DFT results

According to r2SCAN+rVV10, a-Al22.6Hf14.5O62.9 (remark: a learned potential made the glass) has an average Born dynamical charge of aluminum of 2.90 e, an average Born dynamical charge of hafnium of 4.71 e and an average Born dynamical charge of oxygen of -2.13 e.
According to r2SCAN+rVV10, a-GeTeSe (atomic ratio Ge:Te:Se = 20:32:48) (remark: a learned potential made the glass) has an average Born dynamical charge of germanium of 2.51 e, an average Born dynamical charge of selenium of -1.25 e and an average Born dynamical charge of tellurium of 0.31 e.
At the r2SCAN+rVV10 level, a-AsSbSe (atomic ratio As:Sb:Se = 42:6:52) (remark: a learned potential made the glass) shows an average Born dynamical charge of arsenic of 1.25 e, an average Born dynamical charge of antimony of 2.72 e and an average Born dynamical charge of selenium of -1.32 e.
According to r2SCAN+rVV10, a-GeAsSe (atomic ratio Ge:As:Se = 34:21:45) (remark: a learned potential made the glass) has an average Born dynamical charge of arsenic of 0.15 e, an average Born dynamical charge of germanium of 2.06 e and an average Born dynamical charge of selenium of -1.61 e.
At the r2SCAN+rVV10 level, a-Ca–O–Al–Ba–Y–B–Mg (16.6 at.% Ca, 55.7 at.% O, 18 at.% Al, 3 at.% Ba, 1.5 at.% Y, 3.2 at.% B and 2 at.% Mg) (remark: a learned potential made the glass) shows an average Born dynamical charge of aluminum of 2.51 e, an average Born dynamical charge of boron of 1.98 e, an average Born dynamical charge of barium of 2.62 e, an average Born dynamical charge of calcium of 2.32 e, an average Born dynamical charge of magnesium of 1.94 e and an average Born dynamical charge of oxygen of -1.93 e.
At the r2SCAN+rVV10 level, a-GeSbSe (atomic ratio Ge:Sb:Se = 22:22:56) (remark: a learned potential made the glass) shows an average Born dynamical charge of germanium of 2.27 e, an average Born dynamical charge of antimony of 2.50 e and an average Born dynamical charge of selenium of -1.88 e.
At the r2SCAN+rVV10 level, amorphous Nb55Hf45 oxide (remark: a learned potential made the glass) shows an average Born dynamical charge of hafnium of 5.20 e, an average Born dynamical charge of niobium of 5.86 e and an average Born dynamical charge of oxygen of -2.45 e.
At the r2SCAN+rVV10 level, a-GeAsSe (atomic ratio Ge:As:Se = 33:12:55) (remark: a learned potential made the glass) shows an average Born dynamical charge of arsenic of 0.62 e, an average Born dynamical charge of germanium of 2.25 e and an average Born dynamical charge of selenium of -1.48 e.
At the r2SCAN+rVV10 level, amorphous Ge29Si21Te42Se8 (remark: a learned potential made the glass) shows an average Born dynamical charge of germanium of 1.47 e, an average Born dynamical charge of selenium of -1.74 e, an average Born dynamical charge of silicon of 1.28 e and an average Born dynamical charge of tellurium of -1.30 e.
According to r2SCAN+rVV10, a-Ta13.7Ti7.4W7.4O71.4 (remark: a learned potential made the glass) has an average Born dynamical charge of oxygen of -2.36 e, an average Born dynamical charge of tantalum of 6.44 e, an average Born dynamical charge of titanium of 5.33 e and an average Born dynamical charge of tungsten of 5.75 e.
At the r2SCAN+rVV10 level, a-Si17.8Al13.3P3.8O65.1 (remark: a learned potential made the glass) shows an average Born dynamical charge of aluminum of 2.75 e, an average Born dynamical charge of oxygen of -1.65 e, an average Born dynamical charge of phosphorus of 3.55 e and an average Born dynamical charge of silicon of 3.19 e.
According to r2SCAN+rVV10, a-Hf26.7Al8O65.3 (remark: a learned potential made the glass) has an average Born dynamical charge of aluminum of 3.03 e, an average Born dynamical charge of hafnium of 4.86 e and an average Born dynamical charge of oxygen of -2.35 e.
According to r2SCAN+rVV10, a-Al21.3Hf16.1O59.5N3.1 (remark: a learned potential made the glass) has an average Born dynamical charge of aluminum of 2.92 e, an average Born dynamical charge of hafnium of 4.67 e, an average Born dynamical charge of nitrogen of -2.63 e and an average Born dynamical charge of oxygen of -2.17 e.